r²SCAN run on BeCo6Si12 (Cm) finished: unit cell volume (Z = 2) = 464.7 Å³
HSE run on Rh4MnHf5 (P4/mmm) finished: volume of the conventional unit cell (10 atoms) = 169.4 Å³
rev-vdW-DF2 run on GaInO3 (Cmc2_1) finished: volume of the conventional unit cell (20 atoms) = 254.0 Å³, volume per atom = 12.70 Å³
PBE+D3(BJ) run on ordered W0.5Mo0.5SeTe (P3m1) finished: unit cell volume (6 atoms) = 131.2 Å³
SevenNet-l3i5 (machine-learned potential) run on TiW2Ta2C5 (I4/mmm) finished: unit-cell volume (Z = 2) = 215.1 Å³
PET-OMAD-S (machine-learned potential) run on Rb (Im-3m) finished: volume of the conventional unit cell = 168.9 Å³, number of atoms in the cell = 2
r²SCAN run on NbSc2O5 (C2/m) finished: cell volume V (32 atoms) = 405.8 Å³, volume per atom = 12.68 Å³
WC run on GeSi5 (P3m1) finished: volume of the unit cell (6 atoms) = 122.5 Å³
PET-OMAD-S (machine-learned potential) run on AgBaSi (P6_3/mmc) finished: unit cell volume = 161.7 Å³, number of formula units Z = 2
r²SCAN run on TiIrScSi2 (C2/m) finished: cell volume V = 319.5 Å³, number of formula units Z = 4
r²SCAN run on WNiP (P-62m) finished: unit-cell volume = 109.4 Å³, number of atoms in the cell = 9, volume per atom = 12.16 Å³
LAK run on SnAuNi2 (Fm-3m) finished: cell volume = 245.1 Å³, number of atoms in the cell = 16
GGA-PBE run on B2 MgLa (Pm-3m) finished: cell volume (2 atoms) = 62.26 Å³
GGA-PBEsol run on BiZr2AsSe2 (Cm) finished: volume of the conventional unit cell (12 atoms) = 262.2 Å³
MACE-MPA-0 (machine-learned potential) run on TiSnBa2O6 (P4mm) finished: unit cell volume (Z = 1) = 140.2 Å³
r2SCAN+U run on MoTiGdO6 (Pna2_1) finished: volume of the conventional unit cell (36 atoms) = 426.2 Å³
GGA-PBEsol run on GaAlIn2NAs3 (Aem2) finished: cell volume = 693.1 Å³, number of formula units Z = 4
r²SCAN run on NaLaS2 (Cmmm) finished: unit cell volume = 608.2 Å³, number of atoms in the cell = 24, volume per atom = 25.34 Å³
HISS run on Pt2YMg2 (I4/mmm) finished: cell volume V = 198.7 Å³, number of atoms in the cell = 10, volume per atom = 19.87 Å³
GGA-PBEsol run on SnIn8 (I4/mmm) finished: unit cell volume (Z = 2) = 457.3 Å³
GGA-PBEsol run on Sc2AgZn (Cmcm) finished: cell volume V (16 atoms) = 299.3 Å³, volume per atom = 18.70 Å³
r²SCAN run on Mn3VGe2C2 (P3m1) finished: unit cell volume (Z = 1) = 90.58 Å³, volume per atom = 11.32 Å³
r²SCAN run on SiO2 (I-43m) finished: volume of the unit cell (36 atoms) = 676.1 Å³
BEEF-vdW run on InRbSe (Cmcm) finished: unit cell volume = 442.1 Å³, number of formula units Z = 4